Crystal	Symmetry	Theory	Result
RbAgO	I4/mmm	r2SCAN shifted to the HSE06 gap	static refractive index n(0) 1.90; high-frequency dielectric constant 3.62; 589 nm refractive index 1.98; Δn (long-wavelength limit) 0.148; Δn(589 nm) 0.184; νd 14
W3MoS8	P-6m2	HSE06 + spin-orbit coupling	undoped conductivity σ divided by scattering time τ at 600 K 1.5e-05 ×10¹⁸ per Ω m s; undoped conductivity σ divided by scattering time τ at 900 K 0.0018 ×10¹⁸ per Ω m s
Ni2Pt	C2/m	r2SCAN meta-GGA	mean atoms-in-molecules (AIM) charge on Ni 0.29 e; mean atoms-in-molecules (AIM) charge on Pt -0.57 e
La2ZnO4	C2/m	r2SCAN meta-GGA	E(VB) − E(VB−1) 0.03 eV